Simulation summary

4H-SiC in P63mc, Ti on Si's site next to interstitial O by r²SCAN => complex binding energy (Ti_Si (q = 0) + O_i (q = +1) -> (Ti_Si-O_i) (q = +1), > 0 is attractive) 0.89 eV, complex binding energy (Ti_Si (q = 0) + O_i (q = 0) -> (Ti_Si-O_i) (q = 0), > 0 is attractive) 1.14 eV, complex binding energy (Ti_Si (q = 0) + O_i (q = -2) -> (Ti_Si-O_i) (q = -2), > 0 is attractive) 1.01 eV